First-principles data

We ran HSEsol on MgBe4Te5 (magnesium beryllium telluride) (I-4) and found that its total magnetic moment is 0.00 μB/formula unit.

We ran HSE06+D3 on SnGaInZnP4 (I-4) and found that its magnetic moment per formula unit is 0.00 μB.

We ran MS-B86bl on the Mn-Co-Pt-Ni compound MnCo3Pt2Ni2 (P-4m2) (remark: another spin order may be lower) and found that its net magnetic moment is 11.19 μB per formula unit.

When ThRu2P2 (thorium ruthenium phosphide) (I4/mmm) is calculated with r²SCAN, the magnetic moment is 0.00 μB per formula unit.

When the Cu-Co-Sn compound Cu2CoSn (Fm-3m) is calculated with LDA (VWN) (remark: other calculations of this phase find no net moment), the total magnetic moment is 0.77 μB/formula unit.

When MnWO4 (manganese tungsten oxide) (P2/c) is calculated with r2SCAN+rVV10, the magnetic moment is 0.00 μB/formula unit.

We ran r²SCAN on ruthenarsenite (RuAs) and found that its net moment per formula unit is 0.00 μB.

We ran LDA on L10 NiFe (P4/mmm) and found that its net magnetic moment is 3.14 μB/formula unit.

When CeY2In3 (P4/mmm) is calculated with HSE06 (remark: doubtful; another spin order may be lower), the total magnetic moment is 0.98 μB per formula unit.

When K4CrAgAs3 (potassium chromium silver arsenide) (P2_1/m) is calculated with r2SCAN+rVV10, the total magnetic moment is 0.00 μB per formula unit.

When Sr2GaTaO6 (strontium gallium tantalum oxide) (I4/m) is calculated with r²SCAN, the total magnetic moment is 0.00 μB per formula unit.

When the V-Cr-Pt compound VCrPt2 (P4/mmm) is calculated with PBEsol (remark: doubtful; other calculations of this phase find no net moment), the total magnetic moment is 1.06 μB per formula unit.